Simulation summary

Calculations on the (10-110) surface plane of Co4Ge [R-3m] with RPBE yield a DFT-RPBE adsorption energy E_ads of N of -0.57 eV, a DFT-RPBE adsorption energy E_ads of O of -0.01 eV and a DFT-RPBE ΔΔE_ads(N − O) of -0.56 eV.
Calculations on LaCu [Pnma] with RPBE (remark: −2.55 eV on another face) yield a DFT-RPBE adsorption energy E_ads of N of -1.98 eV.
Calculations on the (110) surface plane of AcZn [Pm-3m] with RPBE yield a DFT-RPBE adsorption energy E_ads of N of -0.91 eV.
Calculations on the (10-14) surface plane of PrPaC2 [R-3m] with RPBE yield a DFT-RPBE adsorption energy E_ads of N of -1.11 eV.